DFT results

When KSbP2Se6 (P21) is calculated with r2SCAN+rVV10, the m_h* at 3° from [10−1] is 1.5 mₑ, the m_h* at 18° from [101] is 3.3 mₑ and the hole effective mass along the b axis is 3.8 mₑ.
When Sc6OsO12 (R-3) is calculated with DFT-r2SCAN, the m*_DOS (electrons) is 3.5 mₑ, the N_c at 300 K is 1.7e+20 cm^-3, the splitting between the lowest CB and the next like-spin CB is 0.59 eV, the effective mass of holes is 33 mₑ, the effective hole mass for density of states calculations is 17 mₑ and the N_V (300 K) is 1.8e+21 cm^-3.
We ran r2SCAN+rVV10 shifted to the HSE06 gap on La2CuScTe5 (Cmc21) and found that its static refractive index n(0) is 3.46, its ε_∞ is 12.0, its 589 nm refractive index is 4.08, its long-wavelength birefringence is 0.028, its birefringence (λ = 589 nm) is 0.499 and its direct-transition absorption onset at α = 1 × 10⁴ cm⁻¹ is 0.99 eV.
When BaLa2Zn3 (P4/mmm) is calculated with DFT-r2SCAN, the net spin moment is 0.0 μB per atom.
We ran DFT-r2SCAN on Rh10BP4 (R-3m) and found that its Fermi-level DOS projected onto Rh 4d orbitals (per eV per Rh atom) is 0.46, its Fermi-level DOS projected onto B 2p orbitals (per eV per B atom) is 0.14 and its Fermi-level DOS projected onto P 3p orbitals (per eV per P atom) is 0.14.
When O-site N in post-perovskite MgGeO3 (site 8f at 0 0.37 0.56) is calculated with DFT-HSE06, the (2+/+) CTL above the VBM is 1.16 eV, the (2+/+) CTL below the CBM is 3.57 eV, the (+/0) CTL above the VBM is 1.86 eV, the (+/0) CTL below the CBM is 2.87 eV, the (0/-) CTL above the VBM is 2.57 eV and the (0/-) CTL below the CBM is 2.16 eV.
When Mn2Ni3Al (P-3m1) is calculated with DFT-r2SCAN, the unscreened plasma frequency is 5.27 eV, the Fermi-surface rms average of v_F is 4.10 ×10⁵ m/s, the bulk resistivity × electron mean free path is 10.5 ×10⁻¹⁶ Ω m², the min. plasma freq. is 4.11 eV, the maximum plasma energy ħω_p is 5.77 eV and the ρλ product along the best axis is 9.40 ×10⁻¹⁶ Ω m².
When the MoS2/MoO3 vdW heterojunction is calculated with r2SCAN+rVV10 with HSE06 band edges (remark: unreliable, as it has next to no gap; this method failed a lab check: barrier for holes), the VBO (MoO3 relative to MoS2) is -2.47 eV.
We ran DFT-PBEsol on Fe7Si (I4/mmm) and found that its net spin moment is 1.7 μB per atom.
When Ir2Zn2Ga (P4/mbm) is calculated with DFT-r2SCAN, the Fermi-level DOS projected onto Ir 5d orbitals (per eV per Ir atom) is 0.34, the Fermi-level DOS projected onto Zn 3d orbitals (per eV per Zn atom) is 0.007, the Fermi-level DOS projected onto Ga 4s orbitals (per eV per Ga atom) is 0.035 and the Fermi-level DOS projected onto Ga 4p orbitals (per eV per Ga atom) is 0.21.
We ran PET-OMat-S (machine-learned potential) on SrCa2LaRu (P4/mmm) and found that its second-order elastic constant C44 is 17.08 GPa, its Poisson's ratio (Voigt–Reuss–Hill average) is 0.254, its polycrystalline longitudinal sound velocity is 3.672 km/s, its transverse wave speed c_T in a polycrystalline solid is 2.109 km/s and its elastic-constant Debye temperature T_D is 210.5 K.
When Y2NbRh3 (R-3m) is calculated with DFT-r2SCAN, the volume-normalised absorption cross-section of a small spherical particle in water over 400–700 nm is 13 μm²/μm³ and the volume-normalised absorption cross-section of a small spherical particle in water over 700–1350 nm is 4.9 μm²/μm³.
When AcCoPaO5 (C2/c) is calculated with r2SCAN+U, the m*_DOS (electrons) is 12 mₑ, the N_c at 300 K is 1.1e+21 cm^-3, the splitting between the lowest CB and the next like-spin CB is 0.00 eV, the effective mass of holes is 9.7 mₑ, the effective hole mass for density of states calculations is 7.9 mₑ and the N_V (300 K) is 5.5e+20 cm^-3.
We ran DFT-HSE06 on V2Ir3 (I4/mmm) and found that its lowest Γ-point phonon frequency excluding acoustic modes (imaginary reported as negative) is 69.47 cm-1.
We ran DFT-HSE06 on Ba2SnOS3 (Immm) and found that its conduction-band effective mass is 0.34 mₑ.
When a (100) slab of beta-AgVO3 (Cm) is calculated with r2SCAN+rVV10, the surface semi-local DFT electron affinity (EA) is 4.98 eV and the surface ionization energy (IE) calculated with a semilocal XC functional is 6.64 eV.
When Sc2Rh6C (Fm-3m) is calculated with DFT-r2SCAN, the density of states at the Fermi level is 0.56 per eV per atom.
We ran DFT-r2SCAN on Mg3Ni2CuIn3 (P-62m) and found that its V/N is 17 Å^3/atom.
When RuAu (P4/nmm) is calculated with DFT-PBEsol, the lowest Γ-point phonon frequency excluding acoustic modes (imaginary reported as negative) is 66.90 cm-1.
We ran PET-MAD-S 1.6 (machine-learned potential) on Mo4RuAlN2 (P-6m2) and found that its lowest Γ-point phonon frequency excluding acoustic modes (imaginary reported as negative) is 43.37 cm-1.
When α′-Eu2SiO4 is calculated with DFT-r2SCAN, the separation of the two highest valence bands in the VBM spin channel is 0.00 eV.
When SrAg2TiS4 (I222) is calculated with DFT-r2SCAN, the size of the S NMR quadrupolar coupling C_Q is 7.85 MHz and the highest-frequency S NQR line is 3.93 MHz.
We ran r2SCAN+rVV10 on hexagonal AlB2(10-11) with a fcc Al(110) overlayer, lattice match 4 and found that its work of separation (WoS) is 1.73 J/m², its shortest nearest-neighbor distance across the interface is 2.14 Å and its CPD is -0.364 eV.
When K3Cu3Ta2S8 (C2/c) is calculated with r2SCAN+rVV10, the elastic stiffness C46 is 3.0 GPa.